Calculated properties

Formula	Space group	Theory	Remark	Maximum zone-center phonon frequency (no LO-TO splitting) [cm-1]
AgRuTa₂	I4/mmm	PET-OMAD-S (machine-learned potential)	without LO-TO splitting	207